Computed values

According to r2SCAN+D3(BJ)-ATM, a neutral missing Zr atom (site 2 of 3) in Hf₃Zr₃Ti₂N₈ (Cm) (48-atom supercell, referenced to the pure elements) has a defect formation enthalpy ΔHf of 2.4 eV. At the GGA-PBEsol level, a neutral missing Ti atom (site 1 of 2) in Ti₃WSi₈ (C222) (24-atom supercell, referenced to the pure elements) shows a defect formation enthalpy ΔHf of 3.6 eV. According to r²SCAN, a neutral La antisite on the Co site in LaRuCoB₂ (I-4m2) (25-atom supercell, referenced to the pure elements) has a defect formation enthalpy ΔHf of 5.2 eV. According to r²SCAN, a neutral missing Sr atom (site 1 of 2) in Sr₄MoAlO₈ (Cmmm) (28-atom supercell, referenced to the pure elements) has a defect formation enthalpy ΔHf of 4.5 eV.